DFT results

| crystal | space group | method | remark | result |
|---|---|---|---|---|
| GaAuFr | Cmce | DFT-r2SCAN | - | average Bader volume of Fr 47.2 Å³; average Bader volume of Au 38.1 Å³; average Bader volume of Ga 24.2 Å³ |
| Ba5GeBi2 | Pnma | r2SCAN + SOC | - | SOC-induced valence-band spin splitting 0.00 meV; coefficient α of the SOC-induced valence-band spin splitting 0.00 eV Å; conduction-band spin splitting 0.00 meV; spin-splitting coefficient α_CB 0.00 eV Å |
| Al2SbAs | I-42d | derived from HSE06, and from the study of doping limits (r2SCAN+rVV10, against HSE06's band edges) | - | width of the Fermi-level window between the doping limits 2.52 eV |
| ZnCa2 | C2/m | DFT-r2SCAN | - | V_zz(Zn) -4.28 ×10²¹ V/m²; Zn-site field-gradient asymmetry parameter 0.53; abs(C_Q) for Zn 12.6 MHz; max. NQR freq. (Zn) 3.61 MHz |
| Al9Pd3Mg | C2/m | DFT-r2SCAN | - | atomic volume 16.1 Å³/atom |
| Cu2SiSe3 | Cmc2_1 | DFT-r2SCAN | signs depend on the cell's orientation | SHG coefficient d33 64.3 pm/V; SHG coefficient d31 -34.4 pm/V; SHG coefficient d32 -23.1 pm/V |
| Mg3Ni2AuIn3 | P-62m | DFT-r2SCAN | - | bare Drude plasma energy 4.73 eV; smallest principal value of unscreened ħω_p 4.45 eV; energy of the lowest plasmon mode 11.43 eV; plasmonic FOM (−Re ε/Im ε) at 633 nm 0.04; solar-weighted absorptance of an optically thick sample 34 %; VLT (10 nm film) 18 % |
| CrPbSbO6 | P-31c | r2SCAN+U | - | number of electrons in occupied 6s states per Pb atom 1.0; VBM-referenced center of mass of the occupied Pb 6s partial DOS -7.98 eV; number of electrons in occupied 6p states per Pb atom 0.9; VBM-referenced center of mass of the occupied Pb 6p partial DOS -4.69 eV; number of electrons in occupied 3d states per Cr atom 4.0; VBM-referenced center of mass of the occupied Cr 3d partial DOS -2.12 eV |